First-principles data

| formula | space group | case | theory | remark | result |
|---|---|---|---|---|---|
| Ti3TaNb2GeSi2 | Cm | - | r²SCAN | - | calculated band-gap energy 0.0 eV |
| C₇H₈N₂O₃S | P1̄, triclinic | - | r²SCAN + spin-orbit coupling | - | VB spin splitting 0.00 meV; k-linear spin-splitting coefficient of the valence band 0.00 eV Å; magnitude of the conduction-band spin splitting 0.00 meV; conduction-band spin-splitting coefficient α 0.00 eV Å |
| La₈AsP₃Se₄ | R3̄m, rhombohedral | - | r²SCAN+rVV10 | - | (ρλ)_max (worst transport axis) 24.9 ×10⁻¹⁶ Ω m² |
| NbRuB | P6̄2m, hexagonal | - | r²SCAN | - | J_s 0.038 T; spin polarization at the Fermi level 8 % |
| Mo2VSi2 | P4/mbm | +2.4% biaxial strain in the (001) plane | r²SCAN | - | average volume per atom 14 Å³ per atom |
| PdCoO₂(011̄2) (R3̄m) on LaZn₅(101̄0) (P6/mmm) | - | - | r²SCAN+rVV10 | - | separation work 2.56 J/m^2; shortest nearest-neighbour distance across the interface 2.18 Å; Φ(film) − Φ(substrate) 1.93 eV |
| RaLa2F8 | C2/m | - | r²SCAN | - | EFG tensor eigenvalue V_zz for Ra 11.5 ×10²¹ V/m²; asymmetry parameter η of the Ra EFG tensor 0.25; EFG tensor eigenvalue V_zz for La 8.47 ×10²¹ V/m²; asymmetry parameter η of the La EFG tensor 0.26; magnitude of C_Q(La) 42.2 MHz; max. NQR freq. (La) 8.98 MHz |
| Ag₅Zn₄Al | P4/mmm, tetragonal | - | r²SCAN | - | net magnetization 0.0 μ_B/atom |
| CdSb2 | I4122 | - | r²SCAN+rVV10 | - | shear modulus G 15.8 GPa; Young's modulus E 41.3 GPa; Poisson ratio 0.31; volumetric mass density 6.27 g/cm3; bulk modulus −V(∂P/∂V) 35.6 GPa; universal anisotropic index 4.0 |
| AcBO₃ | P2₁/m, monoclinic | - | r²SCAN | - | average volume per atom 14 Å³ per atom |
| CN6O | Pnma | - | r²SCANh | - | calculated minimum vertical band gap 4.704 eV; median optical transition energy 7.583 eV |
| BaAlAs₂O₈ | P3̄m1, trigonal | - | r²SCAN | - | bulk modulus B 76 GPa |
| MoP4O12 | P-1 | - | r²SCAN+U | - | bulk modulus B 34 GPa |
| Engel's salt (KMgH₉C₂O₁₀) | - | - | r²SCAN | - | d_NN(H–O) 0.98 Å; d_NN(C–O) 1.27 Å; d_NN(Mg–O) 2.06 Å; d_NN(K–O) 2.85 Å |
| amorphous Si56La36Ti8 oxide | - | - | r²SCAN+rVV10 | a learned potential made the glass; this method failed its lab check; its conductivities tend to be low | AF thermal conductivity at 600 K 0.754 W m-1 K-1 |
| Li₂HPO₃·H₂O | P2₁/c, monoclinic | Cl-for-O substitution, 4e site (0.26, 0.14, 0.25), in equilibrium with the decomposition products of the host | r²SCAN+rVV10 with HSE06 band edges | - | defect formation energy ΔH_D,q (q = +1, E_F = E_V) -2.94 eV; defect formation energy ΔH_D,q (q = -1, E_F = E_V) 4.55 eV |
| MnCo2Pb | Fm-3m | +0.75% uniaxial strain along [001] | MS-B86bl | - | net magnetization 1.3 μ_B/atom |
| Na₂ZrOsO₆ | Fm3̄m, cubic | recoil-free γ-ray resonance absorption by osmium-189 | r²SCAN | - | Os isomer shift relative to a ¹⁸⁹Ir source -1.09 mm/s |
| PbGeSeO₆ | P312, trigonal | -1.5% uniaxial deformation along [0001] | LDA | - | calculated minimum vertical band gap 1.811 eV |
| Mg3HgTe4 | Pm | on the lattice of Cd3HgTe4 | GGA-PBEsol | - | lowest Γ-point phonon frequency excluding acoustic modes (imaginary reported as negative) 25.04 cm-1 |
| Ca₄Ir₀.₂₅Pt₀.₇₅O₆ | R3̄c, rhombohedral | random substitutional alloy | HSE06 | - | calculated band-gap energy 1.6 eV |
| Sr3Al2O6 | I4/mmm | - | MACE-MPA-0 (machine-learned potential) | - | bulk modulus B 120 GPa |
| CaV₄O₆ | P2₁/m, monoclinic | - | r²SCAN+U shifted to the HSE06 gap | - | zero-frequency electronic refractive index 3.22; electronic dielectric constant 10.4; long-wavelength Δn 1.757; birefringence at 589 nm 1.951; E_onset (direct absorption, α = 1/μm) 0.68 eV; calculated offset of the absorption onset above the band gap 0.18 eV |
| RbPrSe₂(101̄4) (R3̄m) on B₆As(101̄1) (R3̄m) | - | - | r²SCAN+rVV10 with HSE06 band edges | 4f levels left out | valence band offset of the film with respect to the substrate 0.11 eV; conduction band offset of the film with respect to the substrate -0.76 eV |
| Y₂ZnCrO₆ | P1̄, triclinic | - | r²SCAN+U | - | average on-site plus induced spin moment μ_s per Cr 2 μ_B |
| Y₃Al₂Sn₂ | Immm, orthorhombic | - | r²SCAN | - | calculated band-gap energy (incl. SOC) 0.00 eV |
| CrSbS | P2₁3, cubic | T = 300 K | r²SCAN | - | phonon frequency at which cumulative κ_lat reaches 50% of the total 60 cm-1; phonon frequency at which cumulative κ_lat reaches 90% of the total 100 cm-1 |
| NbN(101̄0) (P6̄m2) deposited on ZnCr₂O₄(110) (Fd3̄m), coincidence cell 3 | - | - | r²SCAN+rVV10 with HSE06 band edges | this method failed a lab check: a barrier's change between two metals on one substrate | n-SBH 2.00 eV; p-SBH 2.25 eV |
| Rb₃TcCl₇ | Cm, monoclinic | - | HSE06 | - | calculated band-gap energy 3.2 eV |
| ZrTi₁₂Sn₃ | Pmmm, orthorhombic | - | r²SCAN | - | net magnetization 0.0 μ_B/atom |
| Na₂VOF₄ | C2/c, monoclinic | - | r²SCAN+U | - | calculated band-gap energy 2.5 eV |
| amorphous 76HfO₂·14TiO₂·10ZrO₂ | - | - | r²SCAN with HSE06's shift | a learned potential made the glass | calculated Tauc bandgap E_g 4.374 eV; refractive index n at λ = 633 nm 2.148 |